First-principles data

crystal  space group  method  result
amorphous As17Te83  -  r2SCAN+rVV10  density 5.570 g/cm³; Young's modulus 18.458 GPa; mean coordination 2.376; mean bond length 2.767 Å; formation energy 0.124 eV/atom
BaAu2Al3  Cmcm  DFT-r2SCAN  unscreened plasma energy of free electrons 3.03 eV; least unscreened plasma energy over polarisations 2.26 eV; lowest plasmon 11.65 eV; plasmonic quality −ε1/ε2 at 633 nm 0.06; sunlight absorbed by an opaque piece 41 %; daylight through a 10 nm film 17 %